Calculated properties

La2InTe (space group P4/mmm, #123)
functional: HISS
unit-cell volume: 139.2 Å³
number of formula units Z: 1
volume per atom: 34.80 Å³

CdHgZn2S4 (space group Cm)
functional: Stillinger-Weber (force field)
unit cell volume (16 atoms): 355.8 Å³
volume per atom: 22.24 Å³

Sc3PTe (space group P21/m, #11)
functional: PET-MAD-S 1.6 (machine-learned potential)
unit cell volume (Z = 2): 217.0 Å³

Ca3Cu2O4Br2 (space group I4/mmm, #139)
functional: rev-vdW-DF2
cell volume V: 349.8 Å³
number of formula units Z: 2

SnMg3O4 (space group P-4m2, #115)
functional: DFT-PBEsol
cell volume: 108.3 Å³
number of formula units Z: 1
volume per atom: 13.54 Å³

Ag3Pt (space group Pm-3m)
functional: DFT-PBEsol
volume of the unit cell (Z = 1): 64.52 Å³

Mg6Zr4As3Se7 (space group P-3m1, #164)
functional: r2SCAN+rVV10
unit cell volume (Z = 1): 405.4 Å³

CoRuPd (space group R-3m, #166)
functional: DFT-r2SCAN
unit-cell volume (hexagonal axes): 236.7 Å³
number of formula units Z: 6
volume per atom: 13.15 Å³